First-principles data

orthorhombic Ba$_{2}$ScBi$_{2}$ (No. 72) by r2SCAN+rVV10 => volume of the conventional unit cell (20 atoms) 797.8 Å³
monoclinic Ir$_{2}$SbAsS$_{2}$ (No. 4) by PET-MAD-S 1.6 (machine-learned potential) => volume of the conventional unit cell (Z = 2) 211.6 Å³, volume per atom 17.64 Å³
orthorhombic NiPdSn$_{2}$O$_{8}$ (No. 44) by PBEsol => volume of the conventional unit cell (24 atoms) 262.5 Å³
rhombohedral Ti$_{2}$CoRuSi$_{2}$ (No. 160) by OFR2 => volume of the conventional unit cell (hexagonal axes) 275.3 Å³, number of formula units Z 3, volume per atom 15.30 Å³
orthorhombic Sc$_{8}$Ag$_{4}$LiMg$_{2}$Cu (No. 44) by r²SCAN => volume of the conventional unit cell 652.2 Å³, number of atoms in the cell 32
orthorhombic BaGeF$_{4}$ (No. 38) by PET-MAD-S 1.6 (machine-learned potential) => volume of the conventional unit cell (12 atoms) 217.8 Å³
tetragonal Cs$_{2}$TaOI$_{4}$Br (No. 107) by WC => volume of the conventional unit cell (Z = 2) 661.8 Å³
monoclinic Na$_{4}$MnNiCl$_{8}$ (No. 10) by PET-OMat-S (machine-learned potential) => volume of the conventional unit cell (14 atoms) 314.3 Å³
Rh2Co3 (R-3m) by SevenNet-l3i5 (machine-learned potential) => volume of the conventional unit cell (hexagonal axes) 183.1 Å³, number of formula units Z 3
orthorhombic CoTa$_{8}$Se$_{8}$ (No. 62) by r²SCAN => volume of the conventional unit cell 1341 Å³, number of formula units Z 4
hexagonal W$_{3}$Cr$_{3}$B$_{2}$C (No. 189) by PBE => volume of the conventional unit cell (9 atoms) 95.76 Å³, volume per atom 10.64 Å³
InGa2Al3As6 (Pmm2) by PET-OMAD-S (machine-learned potential) => volume of the conventional unit cell (Z = 1) 284.0 Å³, volume per atom 23.66 Å³